{"formula": "Sr(NH3)2Br2", "sg": "C2/m", "xc": "r2SCAN+rVV10 shifted to the HSE06 gap", "photon energy at which the direct absorption coefficient reaches 1 μm⁻¹ [eV]": 5.74, "calculated absorption edge offset above Eg [eV]": 0.06, "photon energy at which the direct absorption coefficient reaches 10 μm⁻¹ [eV]": 6.57, "α at 589 nm (direct transitions only) [per μm]": 0.00, "theoretical maximum power conversion efficiency of a 0.5 μm thick solar cell from direct absorption [%]": 0.0}